Computed values

crystal & symmetry & method & phonon-limited resistivity at 300 K [μΩ cm] \\
\hline
Ca$_2$Pt$_3$Zn & R$\bar{3}$m & r2SCAN & 15 \\
MgW$_4$AlC$_2$ & P$\bar{6}$m2 & r2SCAN & 37 \\
MoTaAlC & P6$_3$mc & r2SCAN & 20 \\
VB3 & R-3m & r2SCAN & 36 \\